Simulation summary

crystal, space group, case, method, result
LaAg2Ga2, I4/mmm, -, r2SCAN meta-GGA, states at the Fermi level 0.47 per eV per atom
K6TeO6, R-3, -, r2SCAN meta-GGA, hole mass (in the ab plane) 12 m_e; hole mass (along c) 24 m_e
P-3m1 CaMg2Bi2 (0001)/C2/c Nb2O5 (100), -, -, r2SCAN+rVV10, work of separation 0.86 J/m²; shortest distance across 2.01 Å
Sc3HfAl8, R3m, -, r2SCAN meta-GGA, plasma frequency 3.27 eV; rms Fermi velocity 4.38 ×10⁵ m/s; resistivity times mean free path 21.1 ×10⁻¹⁶ Ω m²; lowest plasma frequency 2.82 eV; highest plasma frequency 3.48 eV; resistivity times mean free path along best axis 18.9 ×10⁻¹⁶ Ω m²
TaTiPd4Zn2, Cmmm, -, PET-OMat-S (machine-learned potential), formation energy -0.48 eV per atom
YBi3O6, C2, -, r2SCAN meta-GGA, formation energy -1.89 eV per atom
TlPbTeI, R3m, -, r2SCAN+rVV10, nearest neighbours (Pb–Te) 3.13 Å; nearest neighbours (Tl–Te) 3.39 Å; nearest neighbours (Pb–I) 3.43 Å
Cs2CuNiCl6, I4/mmm, -, HSE06 hybrid DFT, theoretical band gap 2.37 eV
Pd2Cu5Si, Pbam, -, r2SCAN meta-GGA, volume 12.5 Å³ per atom
KLiCdO2, P3m1, -, MS-PBEl, formation energy -1.25 eV per atom
Rb2MgPa2Se6, C2/m, -, r2SCAN+rVV10, electron density of states mass 6.1 m_e; effective density of conduction states at 300 K 3.8e+20 per cm³; distance to the next conduction band of its spin 0.06 eV; hole density of states mass 18 m_e; effective density of valence states at 300 K 1.9e+21 per cm³; distance to the next valence band of its spin 0.08 eV
Bi4Mn3ScO12, C2, -, r2SCAN+U, elastic constant (C46) 1.6 GPa
ordered Ge0.5Si0.5O2, P3121, conduction electrons, HSE06 + spin-orbit coupling, highest power factor over relaxation time (300 K) 2.9 ×10¹⁰ W/(m K² s); highest power factor over relaxation time (600 K) 8.1 ×10¹⁰ W/(m K² s); highest power factor over relaxation time (900 K) 14 ×10¹⁰ W/(m K² s)
AgAuCdSiS4, I-4, -, HSE06 hybrid DFT, theoretical smallest direct gap 1.759 eV; hole mass (harmonic mean over directions) 0.858 m_e
BiScV2O8(11-20) surface, P-3m1, "outermost layer 2 O, subsurface BiScV2O4, from the bulk band edges", r2SCAN meta-GGA, surface electron affinity 5.12 eV
Sc5Ir2Au2, Cmce, -, r2SCAN meta-GGA, unscreened plasma energy of free electrons 2.77 eV; least unscreened plasma energy over polarisations 1.99 eV; lowest plasmon 11.35 eV; plasmonic quality −ε1/ε2 at 633 nm 0.20; sunlight absorbed by an opaque piece 42 %; daylight through a 10 nm film 28 %